We ran GFN1-xTB (tight binding) on a neutral Ti vacancy in a sheet of ZrTi2Se6 (27-atom cell) and found that its computed gap between the highest occupied and lowest unoccupied levels is 0.199 eV.

When a Ta atom occupying a Zr lattice site in tetragonal Ba2ZrTiO6 in P4mm (1 in 4) is calculated with DD-PBE0, the computed gap between the highest occupied and lowest unoccupied levels is 0.000 eV.